{"compound": "potassium hexafluoromolybdate(III) (K₃MoF₆)", "space_group": "Fm3̄m", "method": "r2SCAN+U", "effective density of valence states at 300 K [per cm³]": 3e+21, "distance to the next valence band of its spin [eV]": 0.00}
{"compound": "Cm₂GeMoO₈", "space_group": "I4̄", "method": "r2SCAN", "effective density of valence states at 300 K [per cm³]": 1.7e+21, "distance to the next valence band of its spin [eV]": 0.01, "distance to the valence top of the other spin [eV]": 0.00}